Simulation summary

SevenNet-0 (machine-learned potential) run on In3GaP2Sb2 (R3m, no. 160), +2.4% biaxial strain parallel to (0001) finished: lowest zone-center optical phonon frequency (negative if imaginary) = 31.60 cm⁻¹
PBEsol run on TiNi9Sb2 (P4/mmm, no. 123), neutral vacant Ni site (site 2 of 4), 48-atom cell, chemical potentials of the pure elements finished: E_f = 0.7 eV
r2SCAN+rVV10 run on C3H6KNO5 (P21/c, no. 14) finished: stiffness matrix element C46 = 0.6 GPa
r2SCAN run on Sr2PbF6 (Immm, no. 71) finished: hole eff. mass (b direction) = 2.1 mₑ, hole effective mass along the a axis = 2.5 mₑ
r2SCAN+rVV10 shifted to the HSE06 gap run on C4H10CaN8O6 (P-1, no. 2) finished: calculated absorption threshold measured from the band-gap energy = 0.06 eV, energy at which direct absorption first reaches 10 per micrometre = 3.20 eV, α_dir(589 nm) = 0.00 per μm, limiting efficiency of a 0.5-micrometre-thick solar cell based on the direct absorption spectrum = 5.3 %
r2SCAN+rVV10 run on LiAl(SO3)2·10H2O (P1, no. 1) finished: compression modulus = 34 GPa
r2SCAN run on YCoAl4 (Cmcm, no. 63) finished: compression modulus = 100 GPa
r2SCAN run on Sn2Si3C3 (Pm, no. 6) finished: minimum first-shell coordination distance d_min of Sn = 2.337 angstrom, longest Sn bond length in the first coordination shell = 3.346 angstrom
r2SCAN+rVV10 run on elpasolite Cs2LiLaCl6 (Fm-3m) finished: highest nuclear quadrupole resonance frequency of chlorine = 2.23 MHz
r2SCAN+rVV10 run on Tl2Pb3I8 (C2/m) finished: per-atom electron population of the occupied I(5p) states = 5.3, occupied I 5p band centre relative to the VBM = -1.52 eV
r2SCAN+rVV10 run on CaLa5Sb6 (C2/m, no. 12) finished: electric field gradient Vzz at Ca = 0.06 ×10²¹ V/m², asymmetry parameter of the electric field gradient at Ca = 0.39, absolute value of eQV_zz/h at the calcium nucleus = 0.061 MHz, highest nuclear quadrupole resonance frequency of calcium = 0.013 MHz
r2SCAN+rVV10 run on Cd3Sn (I4/mmm, no. 139) finished: total magnetic moment per atom = 0.0 μB/atom
r2SCAN+rVV10 run on hexagonal Co(0001) on a tetragonal HfO2(101) substrate finished: shortest nearest-neighbour distance across the interface = 2.02 angstrom, interface dipole barrier = 0.57 eV
r2SCAN+rVV10 run on Li5MgSbTe2(01-11) surface (P3m1, no. 156) finished: specific surface energy = 0.4 J/m2
r2SCAN run on double perovskite La2MgZrO6 finished: mh* (3° from c*) = 3.0 mₑ, hole eff. mass (b direction) = 5.0 mₑ, mh at 3° to [100] = 5.8 mₑ
r2SCAN run on Fe9Al2Pt (P-3m1, no. 164), at the lattice parameters of Fe9Al2In finished: density of states N(E) averaged over approximately EF ± 0.4 eV = 0.687 states/eV per atom, spin polarization near the Fermi level = -56.92 %, elastic stiffness c11 = 216.9 GPa, elastic stiffness c12 = 154.0 GPa, elastic stiffness c13 = 99.79 GPa, elastic stiffness c33 = 237.2 GPa